Computed values

According to r²SCAN with spin–orbit coupling, CB electrons in rhombohedral indium monotelluride (InTe) (R3m, rhombohedral) (remark: The undoped crystal's own electrons and holes change the coefficient by 10 μV/K or more up to 10¹⁸ per cm³ at 900 K, and the second set's often at heavier doping and lower temperature too. Those values hang on the gap, and on giving electrons and holes the same relaxation time. r2SCAN usually makes a gap too narrow. HSE06 gives these bands a gap of 0.90 eV) has a thermopower S with 1e+18 carriers/cm³ at 600 K of -536 μV K⁻¹, a thermopower S with 1e+19 carriers/cm³ at 600 K of -344 μV K⁻¹, a thermopower S with 1e+20 carriers/cm³ at 600 K of -163 μV K⁻¹ and a thermopower S with 1e+21 carriers/cm³ at 600 K of -58 μV K⁻¹.